Ba(BF4)F(110) surface (P2_1, #4) was studied in r²SCAN, where its specific surface energy equals 0.4 J/m^2.
ZnPtF6(01-12) with a CoSn2(101) overlayer was studied in r2SCAN+rVV10, where its shortest interatomic distance across the interface equals 2.37 Å and its interface dipole equals -2.11 eV.
Si_{B} in Li4Ca(BO3)2 (Pnnm, #58) (in the growth environment that most promotes this defect) was studied in r2SCAN with HSE06 band edges, where its defect formation energy at the valence band maximum (q = +1) equals -1.23 eV, its defect formation energy at the valence band maximum (q = 0) equals 2.27 eV and its defect formation energy at the valence band maximum (q = -1) equals 6.57 eV.
Within r²SCAN, TlAgS(001) surface (Pnma, #62) is found to have a specific surface energy of 0.2 J/m^2.
Within r2SCAN+rVV10, CdSn4Te5 (Immm, #71) is found to have a compression modulus of 48 GPa.
Within r²SCAN, TiW2Rh9 (P4/mmm) is found to have a Fermi-level DOS including spin-orbit effects of 0.49 per eV per atom and an E_coh (SOC) of 6.00 eV per atom.
Sr2MnN3 (Cmce) was studied in r²SCAN, where its hull distance equals 8 meV atom⁻¹, its cohesive energy (E_coh) equals 4.45 eV per atom and its calculated density equals 4.87 g/cm³.
Within rVV10, monoclinic benzene (C6H6) (P2_1/c, #14) (+3% biaxial strain in (001), no Poisson relaxation) is found to have a strain energy per atom of 0.971 meV atom⁻¹ and an average in-plane stress (tensile positive) of 0.504 GPa.